Computed values

| crystal | symmetry | functional | result |
|---|---|---|---|
| triclinic Ba2MnN3 | P-1 | DFT-PBEsol | volume of the unit cell 204.4 Å³; number of formula units Z 2; volume per atom 17.03 Å³ |
| orthorhombic Ni14O13F2 | Immm | r2SCAN+U+rVV10 | unit cell volume 544.0 Å³; number of formula units Z 2 |
| Sr4Cd2As2Se3 | P63/mmc | r2SCAN+rVV10 | conventional cell volume (22 atoms) 621.9 Å³ |
| rock-salt neptunium monoselenide | - | DFT (LDA) | cell volume V (Z = 4) 178.6 Å³ |